Calculated properties

Compound  Space group  Method  k (film, λ = 365 nm)  Optical constant n of the film at a wavelength of 365 nm
Fe₂Rh₅Ge  Pbam  r2SCAN, with independent particles  3.42  2.32
double perovskite barium gadolinium niobate  I4/m  r2SCAN with the gap of HSE06, with independent particles  0.00  2.21